DFT results

Fe3Co2Cu7 (P-4m2) by PBEsol (remark: another spin order may be lower) -> magnetic moment 11.44 μB/formula unit
monoclinic Li2SnO3 (C2/c) by r2SCAN -> magnetic moment 0.00 μB/formula unit
hexagonal Sc₃S₄ (No. 176) by r2SCAN (remark: the magnetic order is undecided) -> magnetic moment 0.30 μB/formula unit
orthorhombic FeCoPtNi (No. 47) by RPBE -> magnetic moment 5.60 μB/formula unit
rhombohedral Rh₃Ni (No. 166) by TM (remark: another spin order may be lower) -> magnetic moment 0.82 μB/formula unit
monoclinic Tl₂NiSnO₆ (No. 5) by r2SCAN+U -> magnetic moment 0.00 μB/formula unit
tetragonal RbCuMnTe₂ (No. 119) by PBEsol+SOC (remark: other calculations of this phase find no net moment) -> magnetic moment 4.99 μB/formula unit
tetragonal Zn₃BeSe₄ (No. 115) by r2SCAN -> magnetic moment 0.00 μB/formula unit